LaAuTeS (space group R-3m) was studied in r2SCAN with spin–orbit coupling (remark: The undoped crystal's own electrons and holes change the coefficient by 10 μV/K or more up to 10¹⁹ per cm³ at 300 K, up to 10²⁰ at 600 K and up to 10²⁰ at 900 K, and the second set's often at heavier doping and lower temperature too. Those values, of which some even have their sign reversed, hang on the gap, and on giving electrons and holes the same relaxation time. r2SCAN can close a real gap), where its undoped conductivity over relaxation time (a, 300 K) equals 3.1 ×10¹⁸ per Ω m s, its undoped conductivity over relaxation time (a, 600 K) equals 7.1 ×10¹⁸ per Ω m s, its undoped conductivity over relaxation time (a, 900 K) equals 11 ×10¹⁸ per Ω m s, its undoped conductivity over relaxation time (c, 300 K) equals 0.22 ×10¹⁸ per Ω m s, its undoped conductivity over relaxation time (c, 600 K) equals 0.30 ×10¹⁸ per Ω m s and its undoped conductivity over relaxation time (c, 900 K) equals 0.45 ×10¹⁸ per Ω m s.

Ag2GeO3 (space group Cmc21) was studied in r2SCAN with spin–orbit coupling (remark: The undoped crystal's own electrons and holes change the coefficient by 10 μV/K or more up to 10¹⁸ per cm³ at 300 K, up to 10²⁰ at 600 K and up to 10²⁰ at 900 K, and the second set's often at heavier doping and lower temperature too. Those values, of which some even have their sign reversed, hang on the gap, and on giving electrons and holes the same relaxation time. r2SCAN usually makes a gap too narrow. HSE06 gives these bands a gap of 1.18 eV), where its undoped conductivity over relaxation time (a, 300 K) equals 0.023 ×10¹⁸ per Ω m s, its undoped conductivity over relaxation time (a, 600 K) equals 0.58 ×10¹⁸ per Ω m s, its undoped conductivity over relaxation time (a, 900 K) equals 2.1 ×10¹⁸ per Ω m s, its undoped conductivity over relaxation time (b, 300 K) equals 0.026 ×10¹⁸ per Ω m s, its undoped conductivity over relaxation time (b, 600 K) equals 0.71 ×10¹⁸ per Ω m s and its undoped conductivity over relaxation time (b, 900 K) equals 2.7 ×10¹⁸ per Ω m s.

Ga3AsSe3 (space group Cm) was studied in r2SCAN with spin–orbit coupling (remark: The undoped crystal's own electrons and holes change the coefficient by 10 μV/K or more up to 10¹⁸ per cm³ at 900 K, and the second set's often at heavier doping and lower temperature too. Those values hang on the gap, and on giving electrons and holes the same relaxation time. r2SCAN usually makes a gap too narrow. HSE06 gives these bands a gap of 1.31 eV), where its undoped conductivity over relaxation time (600 K) equals 0.0025 ×10¹⁸ per Ω m s and its undoped conductivity over relaxation time (900 K) equals 0.057 ×10¹⁸ per Ω m s.

Within HSE06 with spin–orbit coupling, ZnIn2GeN4 (space group I-42m) is found to have a undoped conductivity over relaxation time (900 K) of 0.00063 ×10¹⁸ per Ω m s.

barium monosilicide (space group Cmcm) was studied in HSE06 with spin–orbit coupling, where its undoped conductivity over relaxation time (c, 300 K) equals 120 ×10¹⁸ per Ω m s, its undoped conductivity over relaxation time (c, 600 K) equals 130 ×10¹⁸ per Ω m s and its undoped conductivity over relaxation time (c, 900 K) equals 130 ×10¹⁸ per Ω m s.

YWB4 (space group Pbam) was studied in r2SCAN with spin–orbit coupling (remark: The undoped crystal's own electrons and holes change the coefficient by 10 μV/K or more up to 10¹⁸ per cm³ at 300 K, up to 10¹⁹ at 600 K and up to 10²⁰ at 900 K, and the second set's often at heavier doping and lower temperature too. Those values, of which some even have their sign reversed, hang on the gap, and on giving electrons and holes the same relaxation time. r2SCAN usually makes a gap too narrow. HSE06 gives these bands a gap of 0.44 eV), where its undoped conductivity over relaxation time (c, 300 K) equals 0.042 ×10¹⁸ per Ω m s, its undoped conductivity over relaxation time (c, 600 K) equals 1.8 ×10¹⁸ per Ω m s and its undoped conductivity over relaxation time (c, 900 K) equals 7.4 ×10¹⁸ per Ω m s.

MgCdTe2 (space group P3m1) was studied in HSE06 with spin–orbit coupling, where its undoped conductivity over relaxation time (a, 900 K) equals 0.0012 ×10¹⁸ per Ω m s and its undoped conductivity over relaxation time (c, 900 K) equals 0.00088 ×10¹⁸ per Ω m s.

BaTl2 (space group P63/mmc) was studied in r2SCAN with spin–orbit coupling (remark: The undoped crystal's own electrons and holes change the coefficient by 10 μV/K or more up to 10²⁰ per cm³ at 300 K, up to 10²⁰ at 600 K and up to 10²¹ at 900 K, and the second set's often at heavier doping and lower temperature too. Those values, of which some even have their sign reversed, hang on the overlap, and on giving electrons and holes the same relaxation time. r2SCAN can close a real gap. HSE06 gives these bands no gap), where its undoped conductivity over relaxation time (a, 300 K) equals 39 ×10¹⁸ per Ω m s, its undoped conductivity over relaxation time (a, 600 K) equals 46 ×10¹⁸ per Ω m s, its undoped conductivity over relaxation time (a, 900 K) equals 53 ×10¹⁸ per Ω m s, its undoped conductivity over relaxation time (c, 300 K) equals 23 ×10¹⁸ per Ω m s, its undoped conductivity over relaxation time (c, 600 K) equals 31 ×10¹⁸ per Ω m s and its undoped conductivity over relaxation time (c, 900 K) equals 40 ×10¹⁸ per Ω m s.

Within r2SCAN with spin–orbit coupling, Ba8Bi4H2O (space group I4/mmm) (remark: The undoped crystal's own electrons and holes change the coefficient by 10 μV/K or more up to 10¹⁸ per cm³ at 600 K and up to 10¹⁹ at 900 K, and the second set's often at heavier doping and lower temperature too. Those values hang on the gap, and on giving electrons and holes the same relaxation time. r2SCAN usually makes a gap too narrow) is found to have a undoped conductivity over relaxation time (a, 300 K) of 0.0016 ×10¹⁸ per Ω m s, a undoped conductivity over relaxation time (a, 600 K) of 0.13 ×10¹⁸ per Ω m s and a undoped conductivity over relaxation time (a, 900 K) of 0.77 ×10¹⁸ per Ω m s.

cobalt triantimonide (space group Im-3) was studied in r2SCAN with spin–orbit coupling (remark: The undoped crystal's own electrons and holes change the coefficient by 10 μV/K or more up to 10¹⁸ per cm³ at 600 K and up to 10¹⁹ at 900 K, and the second set's often at heavier doping and lower temperature too. Those values hang on the gap, and on giving electrons and holes the same relaxation time. HSE06 gives these bands a gap of 0.65 eV), where its undoped conductivity over relaxation time (300 K) equals 0.00058 ×10¹⁸ per Ω m s, its undoped conductivity over relaxation time (600 K) equals 0.11 ×10¹⁸ per Ω m s and its undoped conductivity over relaxation time (900 K) equals 0.69 ×10¹⁸ per Ω m s.

Within HSE06 with spin–orbit coupling, Sn3SeS3 (space group P21/m) is found to have a undoped conductivity over relaxation time (300 K) of 0.039 ×10¹⁸ per Ω m s, a undoped conductivity over relaxation time (600 K) of 0.58 ×10¹⁸ per Ω m s and a undoped conductivity over relaxation time (900 K) of 1.9 ×10¹⁸ per Ω m s.

Within r2SCAN with spin–orbit coupling, Ca3Ge2P4 (space group P21/c) (remark: The undoped crystal's own electrons and holes change the coefficient by 10 μV/K or more up to 10¹⁸ per cm³ at 900 K, and the second set's often at heavier doping and lower temperature too. Those values hang on the gap, and on giving electrons and holes the same relaxation time. r2SCAN usually makes a gap too narrow. HSE06 gives these bands a gap of 1.37 eV) is found to have a undoped conductivity over relaxation time (best conducting, 600 K) of 0.00051 ×10¹⁸ per Ω m s, a undoped conductivity over relaxation time (best conducting, 900 K) of 0.023 ×10¹⁸ per Ω m s, a undoped conductivity over relaxation time (second, 600 K) of 0.00033 ×10¹⁸ per Ω m s, a undoped conductivity over relaxation time (second, 900 K) of 0.015 ×10¹⁸ per Ω m s, a undoped conductivity over relaxation time (third, 600 K) of 0.00027 ×10¹⁸ per Ω m s and a undoped conductivity over relaxation time (third, 900 K) of 0.011 ×10¹⁸ per Ω m s.

Ag2CuAsO4 (space group P1) was studied in r2SCAN with spin–orbit coupling (remark: The undoped crystal's own electrons and holes change the coefficient by 10 μV/K or more up to 10¹⁸ per cm³ at 300 K, up to 10²⁰ at 600 K and up to 10²¹ at 900 K, and the second set's often at heavier doping and lower temperature too. Those values, of which some even have their sign reversed, hang on the gap, and on giving electrons and holes the same relaxation time. r2SCAN usually makes a gap too narrow. HSE06 gives these bands a gap of 1.07 eV), where its undoped conductivity over relaxation time (third, 300 K) equals 0.0038 ×10¹⁸ per Ω m s, its undoped conductivity over relaxation time (third, 600 K) equals 0.24 ×10¹⁸ per Ω m s and its undoped conductivity over relaxation time (third, 900 K) equals 1.3 ×10¹⁸ per Ω m s.

IrGeP (space group Pmn21) was studied in r2SCAN with spin–orbit coupling (remark: The undoped crystal's own electrons and holes change the coefficient by 10 μV/K or more up to 10¹⁸ per cm³ at 300 K, up to 10¹⁹ at 600 K and up to 10²⁰ at 900 K, and the second set's often at heavier doping and lower temperature too. Those values hang on the gap, and on giving electrons and holes the same relaxation time. r2SCAN usually makes a gap too narrow. HSE06 gives these bands a gap of 0.45 eV), where its undoped conductivity over relaxation time (a, 300 K) equals 0.065 ×10¹⁸ per Ω m s, its undoped conductivity over relaxation time (a, 600 K) equals 0.85 ×10¹⁸ per Ω m s, its undoped conductivity over relaxation time (a, 900 K) equals 3.1 ×10¹⁸ per Ω m s, its undoped conductivity over relaxation time (b, 300 K) equals 0.079 ×10¹⁸ per Ω m s, its undoped conductivity over relaxation time (b, 600 K) equals 1.1 ×10¹⁸ per Ω m s and its undoped conductivity over relaxation time (b, 900 K) equals 4.1 ×10¹⁸ per Ω m s.

KHgAs (space group P63/mmc) was studied in r2SCAN with spin–orbit coupling (remark: The undoped crystal's own electrons and holes change the coefficient by 10 μV/K or more up to 10²⁰ per cm³ at 300 K, up to 10²⁰ at 600 K and up to 10²⁰ at 900 K, and the second set's often at heavier doping and lower temperature too. Those values, of which some even have their sign reversed, hang on the gap, and on giving electrons and holes the same relaxation time. r2SCAN usually makes a gap too narrow), where its undoped conductivity over relaxation time (a, 300 K) equals 2.9 ×10¹⁸ per Ω m s, its undoped conductivity over relaxation time (a, 600 K) equals 8.8 ×10¹⁸ per Ω m s, its undoped conductivity over relaxation time (a, 900 K) equals 16 ×10¹⁸ per Ω m s, its undoped conductivity over relaxation time (c, 300 K) equals 0.081 ×10¹⁸ per Ω m s, its undoped conductivity over relaxation time (c, 600 K) equals 0.17 ×10¹⁸ per Ω m s and its undoped conductivity over relaxation time (c, 900 K) equals 0.21 ×10¹⁸ per Ω m s.

BaSr2Bi2 (space group P-3m1) was studied in HSE06 with spin–orbit coupling, where its undoped conductivity over relaxation time (a, 600 K) equals 0.00015 ×10¹⁸ per Ω m s, its undoped conductivity over relaxation time (a, 900 K) equals 0.0088 ×10¹⁸ per Ω m s, its undoped conductivity over relaxation time (c, 600 K) equals 0.00025 ×10¹⁸ per Ω m s and its undoped conductivity over relaxation time (c, 900 K) equals 0.013 ×10¹⁸ per Ω m s.